Simulation summary

tetragonal OsGaTl [I4mm] by PBEsol → conventional cell volume (Z = 2) 104.2 Å³
monoclinic Ba2La2O2SeS2 [C2/m] by PBEsol → conventional cell volume (18 atoms) 466.0 Å³, volume per atom 25.89 Å³
orthorhombic TlIn4I2Br3 [Imm2] by PBEsol → conventional cell volume (20 atoms) 729.7 Å³, volume per atom 36.49 Å³
orthorhombic Sr2Zn3O5 [Immm] by HISS → conventional cell volume 255.4 Å³, number of atoms in the cell 20
rocksalt zinc sulfide by TM → conventional cell volume (8 atoms) 128.2 Å³
monoclinic KSc2V4Si8O24 [C2/m] by r2SCAN → conventional cell volume 951.6 Å³, number of atoms in the cell 78
tetragonal La2Ni4P3 [I-4m2] by PBEsol → conventional cell volume 285.7 Å³, number of atoms in the cell 18
trigonal Zn3Se2Te [P31m] by r2SCAN → conventional cell volume (Z = 2) 295.5 Å³, volume per atom 24.63 Å³
trigonal Ag3LaAs2 [P-3m1] by PET-MAD-S 1.6 (machine-learned potential) → conventional cell volume (Z = 1) 126.5 Å³
ZrPtPb [F-43m] by PBEsol → conventional cell volume (Z = 4) 265.0 Å³
Sr2CaPt9 [R-3m] by r2SCAN → conventional cell volume (hexagonal axes) 684.4 Å³, number of atoms in the cell 36, volume per atom 19.01 Å³
Ti3RhPt2 [P4/mmm] by HSE06 → conventional cell volume (6 atoms) 89.86 Å³, volume per atom 14.98 Å³